GGA-PBEsol gives Al4CuNi2Pt (P4mm) (remark: without LO-TO splitting) an ω_max(Γ) of 377 1/cm.

HSE gives F6InNaSn (P312) (remark: without LO-TO splitting) an ω_max(Γ) of 555 1/cm.

MACE-MPA-0 (machine-learned potential) gives Ag10AuPt (Fmmm) (under biaxial strain of +3% in the (100) plane, other dimensions fixed) (remark: without LO-TO splitting) an ω_max(Γ) of 135 1/cm.

MACE-MPA-0 (machine-learned potential) gives RhNiCu3Al5 (P4mm) (remark: without LO-TO splitting) an ω_max(Γ) of 340 1/cm.

HSEsol gives RbAgCu2Cl4 (I222) (remark: without LO-TO splitting) an ω_max(Γ) of 388 1/cm.

HSE predicts that CoMg4 (I4/m) (remark: without LO-TO splitting) has an ω_max(Γ) of 302 1/cm.

r²SCAN gives SnP2O6 (Cc) (remark: without LO-TO splitting) an ω_max(Γ) of 1252 1/cm.

r²SCAN predicts that AuPd4Sn (C2/m) (+0.75% uniaxial deformation along [001]) (remark: without LO-TO splitting) has an ω_max(Γ) of 195 1/cm.

GFN1-xTB (tight binding) predicts that ordered Sn0.375Si0.625 (I-42m) (remark: without LO-TO splitting) has an ω_max(Γ) of 465 1/cm.

r²SCAN predicts that Ca3OsSc2 (P4/mmm) (remark: without LO-TO splitting) has an ω_max(Γ) of 301 1/cm.

GGA-PBEsol predicts that AsPtS (Pmn21) (remark: without LO-TO splitting) has an ω_max(Γ) of 322 1/cm.

GGA-PBEsol predicts that AsGaNa (C2/m) (remark: without LO-TO splitting) has an ω_max(Γ) of 256 1/cm.

rVV10 gives W2TiTe6 (P-6m2) (remark: without LO-TO splitting) an ω_max(Γ) of 269 1/cm.

r2SCAN+rVV10 predicts that BaCaSb2Zn (Cmc21) (remark: without LO-TO splitting) has an ω_max(Γ) of 233 1/cm.

r²SCAN gives BaMgO8S2 (R-3) (remark: without LO-TO splitting) an ω_max(Γ) of 1167 1/cm.

GGA-PBEsol gives Ta4IrAg3 (Pmmm) (remark: without LO-TO splitting) an ω_max(Γ) of 196 1/cm.